Simulation summary

DFT (r2SCAN) gives Mg4Ir2InGe (space group P-6m2) an energy above hull of 58 meV/atom, a cohesive energy of 3.82 eV/atom, a states at Fermi level of 0.57 per eV per atom, an unenhanced Sommerfeld coefficient of 10.80 mJ/(mol K²), a density of 7.59 g/cm³ and a formation energy with spin-orbit coupling of -0.389 eV/atom.
DFT (r2SCAN) gives Mg$_{2}$AlSn (space group P2$_{1}$/m) an energy above hull of 185 meV/atom, a cohesive energy of 2.58 eV/atom, a states at Fermi level of 0.23 per eV per atom, an unenhanced Sommerfeld coefficient of 2.16 mJ/(mol K²), a density of 3.47 g/cm³ and a formation energy with spin-orbit coupling of -0.011 eV/atom.
DFT (r2SCAN) predicts that CaNi5Ge3 (space group P4/mbm) has an energy above hull of 0.0 meV/atom, a cohesive energy of 4.53 eV/atom, a states at Fermi level of 0.41 per eV per atom, an unenhanced Sommerfeld coefficient of 8.73 mJ/(mol K²) and a density of 7.28 g/cm³.
DFT (r2SCAN) gives Pd$_{12}$Ag$_{6}$Se (space group R$\bar{3}$) an energy above hull of 47 meV/atom, a cohesive energy of 3.68 eV/atom, a states at Fermi level of 0.78 per eV per atom, an unenhanced Sommerfeld coefficient of 34.8 mJ/(mol K²) and a density of 11.14 g/cm³.